Computed values

Within PBE, RhIrAl2 (P4/mmm) is found to have a volume per atom of 13.7 Å3/atom.
Cs2LiInH6 (R-3m) was studied in r2SCAN, where its crystal density equals 3.92 g/cm³, its decomposition energy (negative if stable) equals 37 meV atom⁻¹ and its cohesion energy equals 2.15 eV atom⁻¹.